crystal & symmetry & case & functional & remark & result & expt. \\
\hline
tetragonal La2 Ni4 P3 & I$\bar{4}$m2 & - & PBEsol+DMFT & doubtful: differences from other cells or methods may come from unequal k-meshes, smearings or other settings & linear specific heat coefficient γ 5.283 mJ/(mol K²) & - \\
hexagonal Ba3 N1 Sn1 & P6$_{3}$/mmc & - & r²SCAN+rVV10 & - & energy above the ground-state hull 13 meV per atom; cohesive energy E$_{c}$ 3.77 eV/atom; density of states at the Fermi level 0.65 per eV per atom; γ$_{bare}$ 7.65 mJ/(mol K²); ρ 5.37 g cm⁻³; formation energy with SOC -0.785 eV/atom & - \\
orthorhombic Ni1 Pd8 Pt1 & Cmmm & - & PBEsol+DMFT & - & linear specific heat coefficient γ 62.18 mJ/(mol K²) & - \\
monoclinic Ac4 I5 Tl1 & C2/m & - & r²SCAN+rVV10 & - & energy above the ground-state hull 26 meV per atom; cohesive energy E$_{c}$ 3.81 eV/atom; density of states at the Fermi level 0.51 per eV per atom; γ$_{bare}$ 12.0 mJ/(mol K²); ρ 6.64 g cm⁻³; formation energy with SOC -1.316 eV/atom & - \\
SrAg4Zn2 & I4/mmm & - & r2SCAN meta-GGA & - & energy above the ground-state hull 48 meV per atom; cohesive energy E$_{c}$ 2.47 eV/atom; density of states at the Fermi level 0.34 per eV per atom; γ$_{bare}$ 5.53 mJ/(mol K²); ρ 8.01 g cm⁻³ & - \\
rhombohedral Au4 La1 Sc2 Zn1 & R$\bar{3}$m & - & r2SCAN meta-GGA & - & energy above the ground-state hull 85 meV per atom; cohesive energy E$_{c}$ 4.13 eV/atom; density of states at the Fermi level 0.58 per eV per atom; γ$_{bare}$ 11.04 mJ/(mol K²); ρ 10.63 g cm⁻³; formation energy with SOC -0.760 eV/atom & - \\
zircon-type YVO$_{4}$ & - & element: O & harmonic phonons in HSE06 (as a correction to r²SCAN's) & - & first phononic band gap edge ratio ω$_{top}$/ω$_{bottom}$ from HSE06 (1 when there is no gap) 1.5; ZPE (HSE06) 73.5 meV per atom; vibrational entropy at 298 K (HSE06) 114.0 J/(mol K); C$_{V}$ (298 K, harmonic, HSE06) 109.8 J/(mol K); average O phonon frequency (HSE06) 438 cm⁻¹; average force constant of oxygen (HSE06) 252 N/m & heat capacity = 115 J/(mol K) (zircon, 298 K) \\
tetragonal Au2 Cu2 Sb1 & P4/mbm & - & r2SCAN meta-GGA & - & energy above the ground-state hull 134 meV per atom; cohesive energy E$_{c}$ 3.36 eV/atom; density of states at the Fermi level 0.33 per eV per atom; γ$_{bare}$ 3.85 mJ/(mol K²); ρ 12.73 g cm⁻³; formation energy with SOC 0.085 eV/atom & - \\
YbHfIr2 & P4/mmm & - & r2SCAN meta-GGA & - & energy above the ground-state hull 0.0 meV per atom; cohesive energy E$_{c}$ 6.57 eV/atom; density of states at the Fermi level 1.09 per eV per atom; γ$_{bare}$ 10.24 mJ/(mol K²); ρ 16.68 g cm⁻³; formation energy with SOC -0.929 eV/atom & - \\
tetragonal Rh1 Y6 Zn1 & I4/mmm & - & r2SCAN meta-GGA & - & energy above the ground-state hull 88 meV per atom; cohesive energy E$_{c}$ 4.23 eV/atom; density of states at the Fermi level 0.73 per eV per atom; γ$_{bare}$ 13.76 mJ/(mol K²); ρ 5.29 g cm⁻³ & - \\
rhombohedral Se8 Ta1 Ti3 & R$\bar{3}$m & - & r²SCAN+rVV10 & - & energy above the ground-state hull 8 meV per atom; cohesive energy E$_{c}$ 4.93 eV/atom; density of states at the Fermi level 0.42 per eV per atom; γ$_{bare}$ 11.8 mJ/(mol K²); ρ 5.84 g cm⁻³; formation energy with SOC -1.206 eV/atom & - \\
La6SiAs2Se3 & C2/m & - & r²SCAN+rVV10 & - & energy above the ground-state hull 7 meV per atom; cohesive energy E$_{c}$ 5.64 eV/atom; density of states at the Fermi level 0.33 per eV per atom; γ$_{bare}$ 9.4 mJ/(mol K²); ρ 5.95 g cm⁻³ & - \\